Within r2SCAN+rVV10, Ni3TeSe (R3) is found to have a unit-cell volume (hexagonal axes) of 238.7 Å³ and a number of formula units Z of 3.
Within SevenNet-l3i5 (machine-learned potential), ordered In₀.₂₅Al₀.₇₅Sb (Pmm2) is found to have a unit-cell volume of 253.5 Å³, a number of atoms in the cell of 8 and a volume per atom of 31.69 Å³.
(H3O)Cs2(HSO4)(SO4)·H2O (P1) was studied in r²SCAN, where its unit-cell volume (20 atoms) equals 349.6 Å³.
CuC₄N₃ (P2₁) was studied in r2SCAN+D4, where its unit-cell volume equals 226.1 Å³, its number of formula units Z equals 2 and its volume per atom equals 14.13 Å³.
MgHg3Te4 (Amm2) was studied in HSE, where its unit-cell volume equals 559.2 Å³, its number of atoms in the cell equals 16 and its volume per atom equals 34.95 Å³.
LaBa₂SbO₆ (R3̄) was studied in GGA-PBE, where its unit-cell volume (hexagonal axes) equals 495.4 Å³ and its number of atoms in the cell equals 30.
ZnP₄ (P4₁2₁2) was studied in GGA-PBEsol, where its unit-cell volume equals 354.8 Å³ and its number of formula units Z equals 4.
Within r2SCAN+D4, Bi4AuTe3 (R-3m) is found to have a unit-cell volume (hexagonal axes) of 771.6 Å³ and a number of formula units Z of 3.
Within WC, CdSnPbSe₃ (I4mm) is found to have a unit-cell volume of 316.2 Å³ and a number of atoms in the cell of 12.
Within r²SCAN, Al₅AuSi₄ (P4̄m2) is found to have a unit-cell volume of 194.9 Å³ and a number of formula units Z of 1.
Within r²SCAN, FeMn₅ (P1) is found to have a unit-cell volume (Z = 1) of 61.80 Å³ and a volume per atom of 10.30 Å³.
Co₂Zr₃Ge₃ (Cmcm) was studied in r²SCAN, where its unit-cell volume (Z = 4) equals 525.4 Å³ and its volume per atom equals 16.42 Å³.